{"compound": "PdPtGa2Al", "space_group": "P3m1", "method": "r2SCAN meta-GGA", "net magnetization [μB per atom]": 0.00}
{"compound": "K2Se(110) with a Sc2O3(110) overlayer", "method": "r2SCAN+rVV10", "work of separation [J/m2]": 0.84, "minimum interfacial distance [Å]": 2.54, "interfacial dipole shift [eV]": 0.75}
{"compound": "Pb3SnS4", "space_group": "Amm2", "system": "+0.8% biaxial strain in the (001) plane", "method": "r2SCAN+rVV10", "unit cell dimension a [Å]": 8.472, "unit-cell parameter b [Å]": 4.146, "lattice constant c [Å]": 11.66, "D_calc [g/cm³]": 7.043, "mean nearest-neighbour (NN) spacing [Å]": 2.652, "minimum first-shell coordination distance d_min of Pb [Å]": 2.666}
{"compound": "fresnoite (Ba2TiSi2O8)", "system": "oxygen self-interstitial (O_i), in the growth that favours it most", "method": "r2SCAN with HSE06 band edges", "defect formation energy ΔHD,q (q = +2, EF = EV) [eV]": -1.78, "defect formation energy ΔHD,q (q = 0, EF = EV) [eV]": 1.42, "defect formation energy ΔHD,q (q = -1, EF = EV) [eV]": 5.55, "defect formation energy ΔHD,q (q = -2, EF = EV) [eV]": 8.20}
{"compound": "In6P3NSb2", "space_group": "P3m1", "method": "HSE06 hybrid DFT", "computed bandgap [eV]": 0.00}
{"compound": "GaSe", "space_group": "P-6m2", "system": "Br on Se's site, site 2g at 0 0 0.35", "method": "r2SCAN+rVV10 with HSE06 band edges", "emission FWHM at 300 K for hole capture in charge state 0 [eV]": 0.45}
{"compound": "GaAl4P5", "space_group": "R3m", "method": "HSE06 hybrid DFT", "computed bandgap [eV]": 2.58}
{"compound": "Sr20Au7AlO32", "space_group": "I-42m", "method": "r2SCANh", "formation energy [eV per atom]": -2.27}